| formula | symmetry | system | method | remark | result |
|---|---|---|---|---|---|
| orthorhombic ordered Cs0.5Li0.5NpSe2 | Cmcm | - | r²SCAN+rVV10 | - | Li–Se nearest-neighbor distance 2.50 Å; Np–Se nearest-neighbor distance 2.92 Å; Cs–Se nearest-neighbor distance 3.52 Å |
| monoclinic MgZr6Zn2 | C2/m | - | r²SCAN | - | principal EFG component V_zz at the Mg site -0.83 ×10²¹ V/m²; EFG asymmetry parameter η at the Mg site 0.21; magnitude of C_Q(Mg) 4.01 MHz; frequency of the uppermost Mg NQR line 1.19 MHz; principal EFG component V_zz at the Zn site 3.06 ×10²¹ V/m²; EFG asymmetry parameter η at the Zn site 0.99 |
| orthorhombic Au4CuSn3 | Pmm2 | - | r²SCAN | - | near-Fermi-level density of states (DOS, window half-width ≈ 0.2 eV) 0.335 states/eV per atom |
| Mo0.5W0.5Te2 on In2Se3-oct | - | - | r²SCAN+rVV10 | unreliable, as it has next to no gap | interlayer binding energy 15.71 meV Å⁻²; separation between the two sheets 3.629 Å; interface dipole potential step -0.322 eV |
| monoclinic RbTaO3 | - | H interstitial defect, in the growth that favours it most | r²SCAN with HSE06 band edges | - | energy of defect formation with the Fermi level at the gap centre 0.29 eV |
| triclinic AgVP2Se6 | P1 | - | r²SCAN+rVV10 and HSE06 | - | static ε_r 10.2 |
| Ba2CaCu2HgO6 | P4/mmm | (001) surface, ending in Hg over O | r²SCAN | - | E_vac − E_F 4.83 eV |
| Y8ZnAs3Te4 | R-3m | - | r²SCAN+rVV10 | - | CIELAB lightness 58; a* coordinate in CIELAB color space -3; b* (CIELAB color) -8; C*_ab 8 |
| Cd2SnS2Se | P3m1 | - | r²SCAN+D3(BJ) | - | ΔH_f -0.65 eV per atom |
| tetragonal Ag2HgI4 | P-42m | - | PBEsol | - | hole conductivity effective mass (directional harmonic mean) 0.442 m_e; isotropic shear modulus μ (Hill approximation) 6.14 GPa; Young's modulus (Voigt–Reuss–Hill average) 16.32 GPa; elastic modulus C11 20.03 GPa; elastic modulus C12 12.25 GPa |
| tetragonal CaSiN2 | I-42d | - | r²SCAN | - | Pugh's ductility index (B/G) 1.79; v_l 8.86 km/s; sound velocity v_T (shear mode) 5.02 km/s; average sound velocity 5.58 km/s; Debye temperature T_D 726 K; κ_ph,min 2.0 W m-1 K-1 |
| film of orthorhombic CaSnO3 (001) on YScO3 (001) | - | - | r²SCAN+rVV10 | - | interface separation energy 3.43 J/m2; shortest interatomic distance across the interface 2.06 Å; interfacial dipole energy 0.15 eV |
| orthorhombic Hf3Ni4Ge4 | Immm | - | r²SCAN | - | ΔH_f -0.69 eV per atom |
| tetragonal Al2MoO6 | P4_2/mnm | - | r²SCAN+U | - | bulk modulus B 235 GPa |
| K2ZnTe2 | Ibam | - | r²SCAN and r²SCAN+rVV10 | - | optical dielectric constant 4.54; lattice contribution to the permittivity ε_latt 3.39; refractive index 2.13; birefringence 0.220; below-bandgap Fresnel reflectance 0.130; electronic polarizability α_e 22.4 Å³ per formula unit |
| Ru2CrSn | Fm-3m | neutral Sn vacancy, Sn-rich | r²SCAN | ends as Ru on Sn's site beside a vacancy of Ru | total magnetic moment change ΔM 2.4 μB |
| CaPdBi | - | (100)-oriented film, about 11 Å thick (on the ordered crystal's own axes), with In for the outermost Bi | HSE06 | - | calculated E_gap 0.00 eV |
| orthorhombic NaPaO3 | Pnma | (121) surface | r²SCAN+rVV10 | - | surface formation energy 1.23 J/m2 |
| triclinic Sr6Nb2O11 | P1 | - | r²SCAN shifted to the HSE06 gap | - | refractive index n (λ → ∞) 1.93; optical dielectric constant 3.72; refractive index n (λ = 589 nm) 1.97; long-wavelength Δn 0.019; birefringence value (Δn) at λ = 589 nm 0.019; ν_d 34 |
| tetragonal KNaPrNbO5 | P4/nmm | - | r²SCAN | - | shear modulus 39.4 GPa; Young's modulus 102 GPa; transverse contraction ratio 0.29; ρ 4.55 g/cm3; bulk modulus under hydrostatic loading 79.8 GPa; A_U 0.69 |
| cubic ZnS (110)/AgAlS2 (110) stack | - | - | r²SCAN+rVV10 | this method missed its lab check | valence band offset ΔE_v (positive if lower in AgAlS2) -0.54 eV; conduction band offset ΔE_c (positive if lower in AgAlS2) -0.35 eV |
| tetragonal Ca4Sb2Te | I-42d | - | r²SCAN+rVV10 | - | elastic tensor component C11 88.0 GPa; elastic tensor component C12 20.8 GPa; elastic tensor component C13 19.8 GPa; elastic tensor component C33 84.8 GPa; elastic tensor component C44 22.5 GPa; elastic tensor component C66 23.9 GPa |
| orthorhombic La3NbO7 | C222_1 | - | HSE06 | - | optical dielectric constant 4.28; refractive index 2.07; birefringence 0.022; below-bandgap Fresnel reflectance 0.121; electronic polarizability α_e 20.9 Å³ per formula unit |
| monoclinic CrZrTe4 | P2/m | - | r²SCAN + spin-orbit coupling | - | spin magnetisation 0.18 T |
| cubic ordered In0.875Al0.125As | F-43m | - | r²SCAN+rVV10 | - | shear modulus 30 GPa; Young's modulus 78 GPa |
| tetragonal La2MnO2 | I4/mmm | - | r²SCAN | not the ground state; doubtful: it relaxed to a cell whose proportions differ from the given one's by over 8% | near-Fermi-level density of states (DOS, window half-width ≈ 0.2 eV) 0.512 states/eV per atom; spin polarization ratio near the Fermi energy 18.80 %; isotropic shear modulus μ (Hill approximation) 26.05 GPa; Young's modulus (Voigt–Reuss–Hill average) 65.31 GPa; elastic modulus C11 100.7 GPa; elastic modulus C12 28.95 GPa |
| cubic Cu3N | - | Cu interstitial | DD-RSH-CAM | - | charge-state transition level (+/0) referenced to the VBM 1.26 eV; charge-state transition level (+/0) under the CBM 0.02 eV |
| monoclinic Mg6Ni4Mn5O20 | C2 | - | r²SCAN+U | - | ρ 4.51 g/cm3; energy above the convex hull of competing phases 15 meV/atom |
| rhombohedral TiTaNb2C4 | R-3m | - | the RPA on the bulk modulus (on r²SCAN's orbitals) | - | RPA bulk modulus 304 GPa |
| tetragonal AgCd2AlS4 | I-42m | Mg-for-Al substitution | r²SCAN with HSE06 band edges | further charges may be stable | charge-state transition level (0/−) referenced to the VBM 0.57 eV; charge-state transition level (0/−) under the CBM 1.90 eV |
| 77.3SiO2·15.3P2O5·7.4Y2O3 glass | - | - | r²SCAN+rVV10 | a learned potential made the glass | constant-volume specific heat (harmonic approximation, 500 K) 0.870 J/g·K; constant-volume specific heat (harmonic approximation, 600 K) 0.925 J/g·K |
| trigonal ordered Ga0.75Al0.25P0.25As0.75 | P3m1 | - | PBEsol+SOC | - | electron band mass 0.12 m_e |